Calculated properties

[r2SCAN+D3(BJ)] Sr2Pt3PdAl4 (P-4m2): density of states within about 0.4 eV of the Fermi level = 0.460 states/eV per atom
[HSE06 with spin–orbit coupling] La₂CaTe₄ (I4̄2d, no. 122), electrons as charge carriers: Seebeck coefficient at 900 K (doping 1e+18 per cm³) = -676 μV/K, Seebeck coefficient at 900 K (doping 1e+19 per cm³) = -480 μV/K, Seebeck coefficient at 900 K (doping 1e+20 per cm³) = -296 μV/K, Seebeck coefficient at 900 K (doping 1e+21 per cm³) = -136 μV/K
[r2SCAN+rVV10] C₁₄H₁₈BrClN₂ (P1̄, no. 2): field gradient Vzz (Br) = 71.8 ×10²¹ V/m², field gradient's asymmetry (Br) = 0.07, quadrupole coupling size (Br) = 536 MHz, highest NQR line (Br) = 268 MHz, field gradient Vzz (Cl) = -2.40 ×10²¹ V/m², field gradient's asymmetry (Cl) = 0.46
[r2SCAN meta-GGA] aluminum monoxide (P4₁2₁2, no. 92), lattice parameters set to GaO values: elastic Debye temperature = 593.9 K
[r2SCAN+D3(BJ)] Te3Se4 (C2/m) (remark: doubtful: the gap is so narrow that the bands may be crossed or inverted): calculated band gap = 0.07 eV
[r2SCAN meta-GGA] α-tin monoxide, In_{Sn}–In_{Sn} center: binding energy (positive if they attract) (In_Sn(-1) + In_Sn(-1) → In_Sn–In_Sn(-2)) = -0.18 eV
[r2SCAN+rVV10 with HSE06 band edges] Fd-3m PrPt2(110) on F-43m ScPdSb(110) (remark: this method failed a lab check: a barrier's change between two metals on one substrate; 4f levels left out): electron barrier = 0.49 eV, hole barrier = -0.09 eV
[HSE06 hybrid DFT] Ca₅O₆H₂ (P3̄m1, no. 164): calculated layer band gap = 4.28 eV
[r2SCAN meta-GGA] V7Ru (I4/mmm): formation energy = -0.20 eV/atom
[r2SCAN+D3(BJ)-ATM] Sn₃GeO₈ (P4̄m2, no. 115), biaxial ε∥ = -2%, (110) plane: lowest optical phonon at the zone centre (negative if imaginary) = 47.74 cm⁻¹, mean electronic relative permittivity = 3.739, long-wavelength refractive index (mean over directions) = 1.934
[DFT (PBEsol)] CaAg2S2 (P-3m1), Hg substituting for Ag, 1 in 18: net spin moment of the cell = 0.926 μB, largest spin moment on one atom = 0.169 μB
[r2SCAN meta-GGA] Ca2InIrO6 (P21/c): mean spins with what they induce (Ir) = 2 μB
[r2SCAN+rVV10] amorphous 67.5TiO₂–21.2Nb₂O₅–11.3Ta₂O₅ (mol%) (remark: a learned potential made the glass): density = 4.87 g/cm³
[DFT (PBEsol)] Mo₂Zr₂SiC₃ (P6₃/mmc, no. 194): volume = 12.5 Å³/atom
[HSE06 hybrid DFT] Ti2CuGe (P4/mmm), +1% biaxial strain in the (001) plane: lowest optical phonon at the zone centre (negative if imaginary) = 120.6 cm⁻¹
[r2SCAN meta-GGA] Pd₅MgTe (P4/mmm, no. 123), point defect V_{Te} (q = 0), relative to the pure elements, supercell of 28 atoms: formation energy = 3.33 eV
[r2SCAN meta-GGA] a-Si₀.₇₃Al₀.₂₇O₁.₀₁₂N₀.₅₆₉ (remark: a learned potential made the glass): static dielectric constant = 6.527
[r2SCAN meta-GGA] Al₃O₃N (R3̄m, no. 166), calculated at 600 K: median free path (heat carriers) = 36 nm, median speed (heat carriers) = 6.4 km/s, median lifetime (heat carriers) = 5.0 ps
[r2SCAN meta-GGA] Pd₈GeSb₂ (Immm, no. 71): nearest neighbours (Pd–Ge) = 2.52 Å, nearest neighbours (Pd–Sb) = 2.63 Å
[r2SCAN with HSE06 band edges] Al₇InN₈ (Cm, no. 8), point defect Alᵢ, chemical potentials set by the host's decomposition products: formation energy with Fermi level at valence band top (charge +3) = -0.38 eV
[r2SCAN meta-GGA] Pt₇Ca₂ (R3̄m, no. 166): colour CIELAB (L*) = 83, colour CIELAB (a*) = 0.00, colour CIELAB (b*) = 3, colour CIELAB (C*) = 3
[r2SCAN meta-GGA] rubidium fluorosulfite (P2₁/m, no. 11): elastic constant (C46) = 1.2 GPa
[r2SCAN meta-GGA] a-Al₂O₃ with a Ti₃Fe overlayer (remark: a learned potential made the glass; this method failed a lab check: effective work function on HfO₂): effective work function = 3.754 eV
[r2SCAN meta-GGA] Ti3Ga7 (C2/m): colour CIELAB (L*) = 78, colour CIELAB (a*) = 1, colour CIELAB (b*) = 3, colour CIELAB (C*) = 3